According to DFT (r2SCAN), a (110) slab of L12 lanthanum tristannide (space group Pm-3m) (outermost layer 2 Sn, subsurface LaSn) has a work function of 4.19 eV. At the RPBE level, a (112) slab of CuAl2-type iron hemiboride shows a work function of 4.00 eV. In experiments on Fe2B (I4/mcm), the work function is 3.3 eV. According to r2SCAN+SOC, a (110) slab of monoclinic Ta3NbC (space group C2/m) (12.5 Å thick) has a work function of 3.51 eV. At the DFT (r2SCAN) level, a (001) slab of orthorhombic SrIrIn2 (space group Cmcm) shows a work function of 3.81 eV.